Task: estimate the r²SCAN result for Mg2Zn2STe3 (space group Pmm2).
Answer: unit cell volume 226.5 Å³ and number of formula units Z 1

Task: estimate the PBE result for Ir2CeSi (space group No. 141).
Answer: unit cell volume 591.7 Å³ and number of atoms in the cell 32